First-principles data

Crystal, Space group, System, Functional, Result, experiment
Sb8 Sc3 Y5, R-3m, -, r2SCAN+rVV10, Sc–Sb nearest-neighbor distance 2.97 Å; Y–Sb nearest-neighbor distance 3.03 Å, -
O12 P4 Rb1 Tm1, P21/c, "hydrogen at an interstitial site, under the most favorable growth conditions for the defect", r2SCAN with HSE06 band edges, formation energy for E_F in the middle of the band gap 1.36 eV, -
Al1 Co8 Zr3, P3m1, -, DFT-r2SCAN, EFG V_zz (Al) -0.06 ×10²¹ V/m²; (V_xx − V_yy)/V_zz at the Al site 0.00; magnitude of e²qQ/h at the Al site 0.205 MHz; highest-frequency Al NQR line 0.061 MHz, -
YCu4Si3, P4/mmm, -, DFT-r2SCAN, Re ε_r at 633 nm wavelength -2.6; imaginary part of the dielectric constant at a wavelength of 633 nm 11, -
Rh, Fm-3m, -, DFT-r2SCAN, ρ 12.45 g/cm³; energy above the convex hull of competing phases 1 meV per atom; cohesive energy per atom 5.42 eV per atom; density of states at the Fermi level 1.24 per eV per atom, "density 12.4 g/cm³ (fcc, 298 K), cohesive energy 5.76 eV per atom (heat of sublimation)"
C12H16Cl2N2Si, P-1, -, r2SCAN+rVV10, bulk elastic modulus 13 GPa, -
Te1 Zn1, P6422, uniaxial [0001] strain of +2.25%, DFT-r2SCAN, minimum optical phonon frequency ω_min at the Γ point (imaginary modes negative) 51.59 cm^-1, -
Fe5 Pb1, P-3m1, -, DFT-r2SCAN, E_f 0.2 eV per atom, -